Calculated properties

Cu2SnGaP4 (I-4) by r²SCAN → cell volume V 316.9 Å³, number of atoms in the cell 16
Zn2Te3O8 (C2/c) by PBE0 → unit cell volume 786.2 Å³, number of formula units Z 4
LiLaV3O8 (lithium lanthanum vanadium oxide) (P3) by PBE+U → unit-cell volume (13 atoms) 159.9 Å³
La2Mn3O9 (lanthanum manganese oxide) (Cmmm) by r²SCAN → conventional cell volume 321.7 Å³, number of formula units Z 2